Calculated properties

Tb–CdTe(001) interface / r2SCAN with HSE06 band edges (remark: this method failed a lab check: a barrier's change between two contacts on one III–V crystal; this method failed a lab check: a barrier's change between two nitrides or other such compounds on Si or Ge; 4f levels left out) / φBn 0.12 eV / φBp 1.13 eV
BaSrZr2O6 in Cmmm / r2SCAN / c-axis electron effective mass 0.38 m_0 / electron effective mass along [100] 0.45 m_0 / effective mass of electrons along the crystallographic b axis 1.7 m_0
tetragonal RuAl2B2 in No. 127 / optB86b-vdW / cell volume per atom 10.4 Å^3/atom
orthorhombic Sr4NiTaO8 in No. 65 / r2SCAN+U / nearest-neighbour bond length d(Ni–O) 1.95 Å / nearest-neighbour bond length d(Ta–O) 1.95 Å / nearest-neighbour bond length d(Sr–O) 2.44 Å
trigonal KNaMoBr6 in No. 163 / HSE06 / calculated minimum direct band gap 1.34 eV
orthorhombic GaAlO3 in No. 62 / r2SCAN / cell volume per atom 9.8 Å^3/atom
hexagonal calcium selenate (CaSeO4) in No. 181 / r2SCAN / Vzz at the Ca nucleus -3.17 ×10²¹ V/m² / electric field gradient asymmetry η at the calcium nucleus 0.54 / magnitude of the Ca quadrupole coupling constant 3.13 MHz / highest ν_NQR(Ca) 0.650 MHz / Vzz at the Se nucleus -0.34 ×10²¹ V/m² / electric field gradient asymmetry η at the selenium nucleus 0.22
CsV3Br12 in R3c / r2SCAN+U+rVV10 / magnitude of the V quadrupole coupling constant 5.87 MHz / highest ν_NQR(V) 1.26 MHz
Sc10CoRu in P-1 / HSE06 / spin polarisation in the vicinity of the Fermi level 22.15 % / maximum local spin moment 1.733 μ_B
monoclinic sodium metathioantimonite in No. 15, electron carriers / r2SCAN+SOC / S at carrier concentration 1e+18 cm⁻³ and T = 300 K -570 μV/K / S at carrier concentration 1e+19 cm⁻³ and T = 300 K -374 μV/K / S at carrier concentration 1e+20 cm⁻³ and T = 300 K -192 μV/K / S at carrier concentration 1e+21 cm⁻³ and T = 300 K -53 μV/K
BaNi2P4 in I4/mmm / r2SCAN (remark: without LO-TO splitting) / highest Γ-point phonon frequency 455 1/cm
hexagonal MgV4GaC2 in No. 187 / r2SCAN (remark: metallic, and in good metals electrons carry most of the heat) / electronic thermal conductivity from the Wiedemann–Franz law at 300 K 17 W m⁻¹ K⁻¹ / Pugh's ratio B/G 1.39 / longitudinal wave velocity 7.39 km s⁻¹ / S-wave velocity VS 4.48 km s⁻¹ / average elastic wave velocity vm 4.95 km s⁻¹ / Debye temperature (ΘD) 635 K / minimum phonon thermal conductivity 1.7 W m⁻¹ K⁻¹
N-terminated Ta2N(0001) covered by Ba(110) / r2SCAN+rVV10 / work of separation 1.96 J m⁻² / adhesion energy Wad (capped at twice the metal's surface energy) 0.80 J m⁻² / contact angle 0 deg / interfacial distance 2.04 Å
orthorhombic CoTeI in No. 59 / r2SCAN+rVV10 / DOS(EF) 0.28 per eV per atom
monoclinic YPd2Au6 in No. 12 / r2SCAN / shear modulus 33.7 GPa / elastic modulus (E) 93.7 GPa / Poisson's ratio ν 0.39 / density 15.4 g/cm^3 / bulk modulus −V(∂P/∂V) 140 GPa / Ranganathan–Ostoja-Starzewski anisotropy index 0.81
rhombohedral Sr6YFe(BO3)6 in No. 148 / r2SCAN+U / magnetic moment per atom 0.16 μB per atom
CsCl-type TmTl(100)/4H SiC(11-20) / r2SCAN+rVV10 with HSE06 band edges (remark: this method failed a lab check: a barrier's change between two metals on one substrate; 4f levels left out) / φBn 1.91 eV / φBp 1.23 eV
tetragonal HfTi2Rh3 in No. 123 / r2SCAN / volume-normalized absorption cross section of a small nanosphere in water (400–700 nm) 12 μm²/μm³ / volume-normalized absorption cross section of a small nanosphere in water (700–1350 nm) 5.1 μm²/μm³
monoclinic CuReCl6 in No. 12 / r2SCAN+rVV10 / Cu local moment -0.45 μ_B / Re local moment 1.67 μ_B
fcc Ag(111)/orthorhombic BiVO4(001) / r2SCAN+rVV10 with HSE06 band edges (remark: this method failed a lab check: a barrier's change between two metals on one substrate) / φBp 3.17 eV
tetragonal WCu7 in No. 139 / EAM (force field) (remark: without LO-TO splitting) / highest Γ-point phonon frequency 236 1/cm
LaAlGe in I41md, (001) surface, ending in Al over La and, on the other side, ending in Ge over La / r2SCAN / γ_avg 1.37 J m⁻² / isotropic part of the mean tensile surface stress 1.9 N/m
hexagonal Ta4C2PS in No. 187 / r2SCAN / average Bader charge of Ta 1.68 e / average Bader charge of C -2.01 e / average Bader charge of P -1.38 e / average Bader charge of S -1.32 e
cubic (NH4)2PuCl6 in No. 225 / r2SCAN+rVV10 / magnetic moment per atom 0.00 μB per atom
rock-salt yttrium(III) phosphide / r2SCAN (remark: metallic, and in good metals electrons carry most of the heat) / electronic thermal conductivity from the Wiedemann–Franz law at 300 K 19 W m⁻¹ K⁻¹ / Pugh's ratio B/G 1.40 / longitudinal wave velocity 6.37 km s⁻¹ / S-wave velocity VS 3.86 km s⁻¹ / average elastic wave velocity vm 4.26 km s⁻¹ / Debye temperature (ΘD) 447 K / minimum phonon thermal conductivity 0.97 W m⁻¹ K⁻¹
tetragonal CsRb2RhO4 in No. 119 / SevenNet-0 (machine-learned potential) / elastic constant C44 7.16 GPa / νH 0.321 / longitudinal acoustic velocity (polycrystalline average) 3.111 km s⁻¹ / S-wave velocity of the polycrystalline material 1.596 km s⁻¹ / Debye temperature from elastic wave velocities 188.7 K
tetragonal Sc2CoAl8 in No. 123 / r2SCAN / cell volume per atom 16.4 Å^3/atom
tetragonal Mg2Rh5InB2 in No. 127 / r2SCAN / reflectivity (450 nm) 46 % / reflectivity (550 nm) 52 % / reflectivity (633 nm) 50 % / reflectivity (650 nm) 50 %
orthorhombic Ni3Pt4In in No. 51 / r2SCAN / abs(m_spin) on Ni (SOC) 0.92 μ_B / abs(m_spin) on Pt (SOC) 0.21 μ_B / total ms (with SOC) 3.33 μB per formula unit
fluorite ThO2(110) deposited on orthorhombic La2TiO5(001) / r2SCAN+rVV10 / work of separation 2.44 J m⁻² / minimum atom–atom distance between film and substrate 1.97 Å / potential step due to the interface dipole -0.193 eV
tetragonal Ba2SnO4(001) with a cubic MgS(100) overlayer / r2SCAN+rVV10 with HSE06 band edges / Ev(film) - Ev(substrate) 0.535 eV / Ec(film) - Ec(substrate) -0.0525 eV
hexagonal cobaltous sulfide / LDA (remark: without LO-TO splitting) / highest Γ-point phonon frequency 329 1/cm